r²SCAN+rVV10 run on RbK₂Te₃ [Cmcm] finished: partial DOS of Te 5s states at EF per eV and Te atom = 0.005, partial DOS of Te 5p states at EF per eV and Te atom = 0.53
r²SCAN run on CaIrPtSi₂ [I-4m2] finished: partial DOS of Ca 3d states at EF per eV and Ca atom = 0.26, partial DOS of Ir 5d states at EF per eV and Ir atom = 0.44, partial DOS of Pt 5d states at EF per eV and Pt atom = 0.25, partial DOS of Si 3p states at EF per eV and Si atom = 0.23